DFT results

DFT (PBEsol) gives YAgSe₂ (space group C2/m) a cell volume V (16 atoms) of 395.9 Å³.